Simulation summary

[r²SCAN] Sr2NiAgP2 (P-6m2): volume-normalised absorption cross-section of a small spherical particle in water over 400–700 nm = 16 μm²/μm³, volume-normalised absorption cross-section of a small spherical particle in water over 700–1350 nm = 12 μm²/μm³
[GGA-PBEsol] SmRh3C (Pm-3m): lattice constant a = 4.149 angstrom, mass density = 10.95 g cm⁻³, average nearest-neighbor distance ⟨d_NN⟩ = 2.246 angstrom, C–neighbour distance averaged over the 6 closest atoms = 2.075 angstrom
[HSE] LuZnAsO (P4/nmm): calculated direct gap E_g^dir = 1.70 eV, calculated band gap in the presence of spin-orbit coupling = 1.58 eV, mass density = 8.18 g cm⁻³, energy relative to competing phases = 27 meV atom⁻¹
[r2SCAN+rVV10] ordered BaTe0.8Se0.2 (Immm): electron effective mass = 0.42 m₀
[r2SCAN shifted to the HSE06 gap] ErYO2(OH)2 (Pm): refractive index at 589 nm normal to the ab plane = 1.82, b-axis refractive index at 589 nm = 1.87, real part of the refractive index for E ∥ a at 589 nm = 1.87
[r²SCAN] Sm3GaC (Pm-3m): stiffness coefficient c11 = 158 GPa, stiffness coefficient c12 = 31.3 GPa, stiffness coefficient c44 = 51.9 GPa
[r2SCAN + spin-orbit coupling] AgHg2AlS4 (I-42m) (remark: The undoped crystal's own electrons and holes change the coefficient by 10 μV/K or more up to 10¹⁹ per cm³ at 900 K, and the second set's often at heavier doping and lower temperature too. Those values, of which some even have their sign reversed, hang on the gap, and on giving electrons and holes the same relaxation time. r2SCAN usually makes a gap too narrow. HSE06 gives these bands a gap of 1.55 eV): Seebeck coefficient S (undoped, DOS scattering, 600 K) = -626 μV K⁻¹, Seebeck coefficient S (undoped, DOS scattering, 900 K) = -392 μV K⁻¹
[r2SCAN+U] Ca5VO6 (C2/m): electron effective mass m_e* at 20° from a = 0.73 m₀, electron effective mass in a direction tilted 20 degrees from the perpendicular to the ab plane = 0.89 m₀, m_e*[010] = 0.94 m₀
[r2SCAN+rVV10] BaGa2Br6 (R3): energy separation between the two highest valence bands = 0.95 eV
[r2SCAN+rVV10] ordered Ba0.5Sr0.5AuAs (P-3m1): nearest-neighbour bond length d(Au–As) = 2.61 angstrom, nearest-neighbour bond length d(Sr–Au) = 3.31 angstrom, nearest-neighbour bond length d(Ba–As) = 3.45 angstrom
[r²SCAN] Au3VS3Se (R3m): wavenumber of the lowest-lying optical phonon at the Brillouin zone centre (negative if imaginary) = 22.62 cm-1
[r²SCAN] Sc2SiSb (Cmcm): average imaginary part of the interband relative permittivity (800–2500 nm) = 23
[r2SCAN+rVV10] PtTe2I (C2/m): Fermi-level density of states g(E_F) in the presence of SOC = 0.41 per eV per atom
[r²SCAN] Ca2Pt4Ge3Si (P-4m2) (remark: elastically unstable): stiffness coefficient c11 = 169 GPa, stiffness coefficient c12 = 70.5 GPa, stiffness coefficient c13 = 115 GPa, stiffness coefficient c33 = 190 GPa, stiffness coefficient c44 = 41.1 GPa, stiffness coefficient c66 = -5.7 GPa
[r2SCAN+rVV10] Ba2La2Se5 (Cmce): mean atomic volume = 30 A^3/atom
[r2SCAN with HSE06 band edges] rhombohedral alite (tricalcium silicate), nitrogen dopant on an oxygen site, 9b position, fractional coordinates 0.12, 0.88, 0.46, optimal growth conditions for forming the defect (remark: The perfect crystal gains by a distortion that a defect or a carrier set off in another calculation, so it is probably unstable at 0 K, and these numbers are for the undistorted form): formation energy (charge +3, Fermi level at VBM) = 0.64 eV, formation energy (charge +1, Fermi level at VBM) = 1.00 eV, formation energy (charge 0, Fermi level at VBM) = 2.19 eV, formation energy (charge -1, Fermi level at VBM) = 3.84 eV
[r2SCAN+rVV10] AgInAl4Te8(001) surface (C2), top layer half a layer of Te, then Al, Te, Te and InAl, from the bulk band edges: valence band maximum below the vacuum level = 5.2 eV
[r2SCAN+D4] Pt2Al2GeO5(OH) (P3m1): magnetic moment per atom = 0.0 μ_B/atom
[r²SCAN] LiY2IrO6 (P21/c): convex hull distance ΔE_hull = 6 meV atom⁻¹, crystal binding energy relative to isolated atoms = 6.00 eV atom⁻¹, mass density = 6.95 g cm⁻³, E_form (SOC) = -2.612 eV atom⁻¹, atomization energy per atom with SOC = 5.93 eV atom⁻¹
[SevenNet-0 (machine-learned potential)] In4B2As5Sb (P3m1) (remark: without LO-TO splitting): highest optical phonon frequency at Γ = 567 cm-1
[the study of doping limits (r2SCAN, against HSE06's band edges)] DyBi2O4Br (P4/mmm): n-type doping limit below the conduction band minimum = -0.67 eV, p-type pinning energy relative to the VBM = 0.73 eV
[r2SCAN+rVV10] Ba6SbPo2I3 (C2/m): E_form = -1.7 eV atom⁻¹
[r²SCAN] La2CuAu4Al3 (P-4m2): average Bader charge of La = 1.62 e, average Bader charge of Cu = 0.01 e, average Bader charge of Au = -2.01 e, average Bader charge of Al = 1.60 e
[r2SCAN+rVV10] tetragonal VNi3 (001) grown on tetragonal BaWO4 (001): shortest interatomic distance across the interface = 1.89 angstrom, interface dipole (ID) = 1.78 eV
[HSE] C4H4CoN2O6V2 (C2/c): calculated direct gap E_g^dir = 3.00 eV
[r²SCAN] LiScOS (P21/c): convex hull distance ΔE_hull = 65 meV atom⁻¹, crystal binding energy relative to isolated atoms = 5.44 eV atom⁻¹, mass density = 2.79 g cm⁻³
[r2SCAN+U+rVV10] RbMnBr3 (P63cm) (remark: without LO-TO splitting): highest optical phonon frequency at Γ = 227 cm-1
[r2SCAN+U+rVV10] Co3TeO8 (P2/c): E_form = -1.0 eV atom⁻¹
[r²SCAN] CoCuSn4(101) surface (P4/mmm), film thickness 7.2 Å: electronic density of states near the Fermi level (within about 0.2 eV) = 0.507 states/eV per atom
[r²SCAN] Ba2Cu7(AsO4)6 (P-1), at a temperature of 300 K: upper cut-off frequency enclosing 50% of the integrated spectral thermal conductivity κ(ω) for 100 nm grains = 48 cm-1, upper cut-off frequency enclosing 90% of the integrated spectral thermal conductivity κ(ω) for 100 nm grains = 175 cm-1
[r2SCAN+U] O3-sodium cobalt oxide (R-3m), at a temperature of 300 K: median mean free path of heat carriers = 51 nm, median group velocity of heat-carrying phonons = 4.3 km s⁻¹, median phonon scattering time for heat-carrying modes = 10 ps
[r2SCAN+D4] Nb5Ge3 (I4/mcm): E_form = -0.6 eV atom⁻¹